Computed values

## Si5C3 [P3m1]
HSE03 results
calculated band gap: 0.00 eV

## Zr₂V₃Fe [P6₃/mmc]
DFT-r2SCAN results
calculated band gap: 0.00 eV

## SrBi₂O₆ [P3̄1m]
WC results
calculated band gap: 1.33 eV
lab value: optical gap = 1.93 eV (diffuse reflectance)

## Zr₃GeO₈ [I4̄2m]
DFT-HSE06 results
calculated band gap: 5.73 eV

## TiTaMn4 [F-43m]
SOGGA results
calculated band gap: 0.00 eV

## Na₃Mn₂BiO₆ [C2/m], pressurized to 5 GPa
PBEsol+U results
calculated band gap: 1.12 eV

## Ba2AuScO4 [P4/mmm]
DFT-HSE06 results
calculated band gap: 3.04 eV

## BiScO₄ [P2/c]
DFT-PBEsol results
calculated band gap: 1.06 eV